Computed values

Q: What does r2SCAN+rVV10 give for Fe3 Ni4 Zr2 [C2/m, No. 12]?
A: The unit-cell volume (18 atoms) is 236.5 Å³.

Q: What does DFT-PBEsol give for Cu1 Hf1 Pd1 Rh1 [Pmmm, No. 47]?
A: The unit-cell volume is 58.44 Å³, the number of atoms in the cell is 4 and the volume per atom is 14.61 Å³.